{"formula": "Ti2OF5", "sg": "I4/mmm", "case": "(101) surface, ending in half a plane of F over Ti", "xc": "r2SCAN", "tensile surface stress averaged over directions [N/m]": 0.0}
{"formula": "Bi2SSe2", "sg": "#166", "xc": "r2SCAN and r2SCAN+rVV10", "static permittivity": 55.3}
{"formula": "MnFeCo2Ga4", "sg": "C2/m", "xc": "r2SCAN", "field gradient Vzz (Co) [×10²¹ V/m²]": 7.45, "field gradient's asymmetry (Co)": 0.04, "quadrupole coupling size (Co) [MHz]": 75.6, "highest NQR line (Co) [MHz]": 16.2}
{"formula": "AlCuSTe", "sg": "#9", "xc": "r2SCAN", "electron mass (at 15° from the normal to the ab plane) [m_e]": 0.31, "electron mass (at 15° from a) [m_e]": 0.32, "electron mass (along b) [m_e]": 0.34}
{"formula": "ordered PtSe1.5Te0.5", "sg": "#156", "case": "uniaxial strain ε = +1% along [1-100]", "xc": "rVV10", "volume [Å³ per atom]": 22.9}
{"formula": "CoCrMgS4", "sg": "#74", "xc": "HSE06", "calculated least direct gap [eV]": 2.00}
{"formula": "NaCaF3", "sg": "Pnma", "xc": "HSE06", "calculated band gap [eV]": 8.75}
{"formula": "AuVZr2", "sg": "#123", "xc": "r2SCAN + SOC", "orbital moments (spins along c, V) [μB]": -0.040, "orbital moments (spins along [110], Zr) [μB]": -0.006, "orbital moments (spins along [110], V) [μB]": -0.046}
{"formula": "In3La2Y2", "sg": "#65", "xc": "r2SCAN", "nearest neighbours (Y–In) [Å]": 3.29, "nearest neighbours (La–In) [Å]": 3.37}
{"formula": "Al2C2MoW3", "sg": "#156", "case": "at the lattice parameters of Nb3MoAl2C2", "xc": "optB88-vdW", "density of states within about 0.2 eV of the Fermi level [states/eV per atom]": 0.684}
{"formula": "B20 FeGe", "sg": "#198", "xc": "r2SCAN", "shear modulus [GPa]": 66, "Young's modulus [GPa]": 164}
{"formula": "Ca2GaPd4Si3", "sg": "#115", "xc": "r2SCAN", "remark": "metallic, and in good metals electrons carry most of the heat", "bulk over shear modulus": 3.26, "longitudinal sound speed [km/s]": 5.04, "transverse sound speed [km/s]": 2.35, "mean sound speed [km/s]": 2.65, "Debye temperature [K]": 302, "minimum lattice thermal conductivity [W/(m K)]": 0.80}
{"formula": "Ge6La2Mn6Sr", "sg": "#139", "xc": "r2SCAN", "volume [Å³ per atom]": 19.9}
{"formula": "As2BaMg2", "sg": "#139", "case": "(100) slab, t_film = 8.6 Å", "xc": "HISS+SOC", "calculated smallest direct gap [eV]": 1.126}
{"formula": "O6Sr2TiZr", "sg": "#12", "case": "-1.6% equibiaxial strain in (001)", "xc": "r2SCAN+D3(BJ)-ATM", "static permittivity": 53.4}
{"formula": "AgAuIn3Sn", "sg": "#25", "case": "P = 1.5 GPa", "xc": "PBEsol", "lowest optical phonon at the zone centre (negative if imaginary) [cm⁻¹]": 51.12}